crystal, space group, system, method, remark, result
FeTe, No. 194, -, PBEsol+DMFT, -, calculated bandgap 0.00 eV
CuSi, No. 71, -, r2SCAN meta-GGA, -, Tc (μ* = 0.10) 0.00 K; Tc (μ* = 0.16) 0.00 K
La₂NiZn, No. 38, -, r2SCAN meta-GGA, -, lowest zone-center optical phonon frequency (negative if imaginary) 50.40 1/cm
(100)-oriented In₃Ga₂As₃Sb₂ surface, No. 44, 6.5 Å film, GGA-PBEsol, doubtful, E_vac − EF 4.59 eV
Cs₄Pd₂Te₃Se, No. 12, Cm order with 0% unlike pairs, GGA-PBEsol, -, ε(0) 11.4
AgMnSnS₄, No. 74, -, r2SCAN meta-GGA, -, Vzz(Sn) 7.17 ×10²¹ V/m²; tin electric field gradient (EFG) asymmetry parameter 0.34
VRh₆Al, No. 123, -, r2SCAN meta-GGA, -, plasma frequency 4.65 eV; r.m.s. Fermi speed 4.04 ×10⁵ m/s; λ × ρ0 10.1 ×10⁻¹⁶ Ω m²; smallest principal plasma frequency 4.54 eV; largest principal plasma frequency 4.88 eV; electrical resistivity times electron mean free path (ρ·λ) for transport along the best axis 8.94 ×10⁻¹⁶ Ω m²
Sb₂S₃, No. 11, hole transport, r2SCAN + SOC, "The undoped crystal's own electrons and holes change the coefficient by 10 μV/K or more up to 10¹⁸ per cm³ at 900 K, and the second set's often at heavier doping and lower temperature too. Those values hang on the gap, and on giving electrons and holes the same relaxation time. r2SCAN usually makes a gap too narrow", Seebeck coefficient at 300 K and a carrier concentration of 1e+18 cm⁻³ 514 μV/K; Seebeck coefficient at 300 K and a carrier concentration of 1e+19 cm⁻³ 318 μV/K; Seebeck coefficient at 300 K and a carrier concentration of 1e+20 cm⁻³ 143 μV/K; Seebeck coefficient at 300 K and a carrier concentration of 1e+21 cm⁻³ 53 μV/K
KNdS₂, No. 166, -, r2SCAN+rVV10, -, F_vib including zero-point energy at 50 K 30 meV per atom; F_vib including zero-point energy at 100 K 26 meV per atom; F_vib including zero-point energy at 200 K 7 meV per atom; F_vib including zero-point energy at 298 K -22 meV per atom; F_vib including zero-point energy at 600 K -157 meV per atom; F_vib including zero-point energy at 1000 K -395 meV per atom
Cu₂Au₈Ga, No. 12, -, r2SCAN meta-GGA, -, V/N 16.4 Å³/atom
NbCo4Cu, F-43m, -, r2SCAN meta-GGA, -, Nb 4d PDOS at EF (states/eV/Nb atom) 0.68; Co 3d PDOS at EF (states/eV/Co atom) 1.25; Cu 3d PDOS at EF (states/eV/Cu atom) 0.14
BaGeO₃, No. 19, "Cl-on-O substitution (Cl_O), site 4a at 0.24 0.62 0.68", DD-RSH-CAM, -, ε(+/-) − Ev 5.23 eV; Ec − ε(+/-) 2.39 eV